DFT results

Task: estimate the SOGGA result for tetragonal spinel ZnV2O4.
Answer: net magnetic moment 0.00 μB/formula unit